Crystal, Space group, Case, Theory, Wire-grid transmittance at 365 nm [%]
hexagonal Re2N, No. 194, "gap: HSE06, wavelength: 365, period: 100, width: 30, height: 220", "Meep, on r2SCAN", 47